Calculated properties

Ru5InAl4 (P4/mmm) was studied in r2SCAN-L, where its unit-cell volume equals 140.7 Å³, its number of atoms in the cell equals 10 and its volume per atom equals 14.07 Å³.

Li2InBiS4 (C2/m, no. 12) was studied in vdW-DF, where its unit cell volume (Z = 2) equals 348.3 Å³.

In3AsS2Se4 (Cm) was studied in r2SCAN+D3(BJ), where its unit cell volume equals 482.0 Å³, its number of atoms in the cell equals 20 and its volume per atom equals 24.10 Å³.

Within HSE06+D3(BJ), anatase titanium dioxide is found to have a unit cell volume of 132.9 Å³, a number of atoms in the cell of 12 and a volume per atom of 11.08 Å³.

Within r2SCAN+rVV10, Tl2ScPaTe4 (P2/m) is found to have a unit-cell volume of 262.5 Å³, a number of formula units Z of 1 and a volume per atom of 32.81 Å³.

Within DFT (PBEsol), AgZnSbSe2 (P21/m, no. 11) is found to have a conventional cell volume (10 atoms) of 245.0 Å³ and a volume per atom of 24.50 Å³.

Within PET-MAD-S 1.6 (machine-learned potential), IrPtCu2Al8 (P422, no. 89) is found to have a unit cell volume of 183.0 Å³ and a number of atoms in the cell of 12.

InCdGaF6 (P312, no. 149) was studied in DFT (r2SCAN), where its volume of the conventional unit cell equals 152.9 Å³, its number of atoms in the cell equals 9 and its volume per atom equals 16.99 Å³.

Within DFT (PBE), ordered In0.5Al0.5P (P3m1, no. 156) is found to have a unit-cell volume of 94.08 Å³, a number of atoms in the cell of 4 and a volume per atom of 23.52 Å³.

Within DFT (PBE), hexagonal Mn3Ga (P63/mmc, no. 194) (remark: not the ground state) is found to have a cell volume V (8 atoms) of 95.64 Å³ and a volume per atom of 11.96 Å³.

L10 PdNi (P4/mmm, no. 123) was studied in DFT (PBEsol), where its unit cell volume (Z = 1) equals 25.20 Å³.

Pb4TeSSe2 (P4mm, no. 99) was studied in PET-MAD-S 1.6 (machine-learned potential), where its conventional cell volume equals 245.7 Å³, its number of formula units Z equals 1 and its volume per atom equals 30.71 Å³.

Within r2SCAN+rVV10, Ba3SrTa2O9 (P-3m1, no. 164) is found to have a conventional cell volume of 231.0 Å³, a number of formula units Z of 1 and a volume per atom of 15.40 Å³.

BaLaZn3In (P3m1, no. 156) was studied in DFT (r2SCAN), where its conventional cell volume equals 163.1 Å³ and its number of atoms in the cell equals 6.

Within PET-OMAD-S (machine-learned potential), Cd2HgS2Se (Imm2, no. 44) is found to have a cell volume V (12 atoms) of 312.0 Å³ and a volume per atom of 26.00 Å³.

Within DFT (PBE), Cr3B (I-4, no. 82) is found to have a conventional cell volume of 321.3 Å³, a number of formula units Z of 8 and a volume per atom of 10.04 Å³.

Cs2NaYBr6 (I4/m, no. 87) was studied in r2SCAN+rVV10, where its cell volume V equals 704.0 Å³ and its number of formula units Z equals 2.

Within SevenNet-l3i5+D3(BJ) (machine-learned potential), Sr3BaS4 (Pm-3m, no. 221) is found to have a cell volume of 228.1 Å³, a number of formula units Z of 1 and a volume per atom of 28.51 Å³.

HgSnSeTe (Ima2, no. 46) was studied in SevenNet-0 (machine-learned potential), where its cell volume V (Z = 4) equals 479.5 Å³.

Within DFT (r2SCAN), BaRu2SbP (I4mm) is found to have a volume of the conventional unit cell of 224.6 Å³ and a number of atoms in the cell of 10.

FeAl3O6 (Pc, no. 7) was studied in PBE+U, where its unit cell volume equals 183.6 Å³ and its number of formula units Z equals 2.

Within r2SCAN+D3(BJ)-ATM, Cd3HgS3Te (Cm, no. 8) is found to have a cell volume V of 438.0 Å³, a number of formula units Z of 2 and a volume per atom of 27.37 Å³.

Bi8Se (P21/m, no. 11) was studied in r2SCAN+rVV10, where its conventional cell volume (Z = 2) equals 621.4 Å³ and its volume per atom equals 34.52 Å³.

Within DFT (PBEsol), Ta3AsP2 (P-6m2, no. 187) is found to have a unit cell volume of 95.80 Å³ and a number of formula units Z of 1.

Within DFT (PBEsol), TaTiW2 (Fm-3m, no. 225) is found to have a volume of the conventional unit cell (Z = 4) of 256.7 Å³.

Ba4N3F (Pm-3m, no. 221) was studied in DFT-LDA, where its unit cell volume equals 168.9 Å³ and its number of atoms in the cell equals 8.

Within hybrid DFT (HSE06), Mo2Al (Cmcm, no. 63) is found to have a unit cell volume of 182.5 Å³, a number of formula units Z of 4 and a volume per atom of 15.20 Å³.

Within DFT (r2SCAN), Zr4FePt (I422) is found to have a cell volume V (12 atoms) of 238.2 Å³.

ordered K0.5Na0.5SrCl3 (R3, no. 146) was studied in DFT (r2SCAN), where its cell volume V (hexagonal axes) equals 931.7 Å³, its number of atoms in the cell equals 30 and its volume per atom equals 31.06 Å³.

Within r2SCAN+U, Y16BiMo15O48 (P-1, no. 2) is found to have a unit cell volume of 1004 Å³ and a number of atoms in the cell of 80.

Within PET-OMAD-S (machine-learned potential), Li4SrP2 (R-3m) is found to have a volume of the unit cell (hexagonal axes) of 363.2 Å³ and a number of atoms in the cell of 21.

spinel cadmium indate was studied in DFT (PBEsol), where its unit cell volume equals 776.5 Å³ and its number of atoms in the cell equals 56.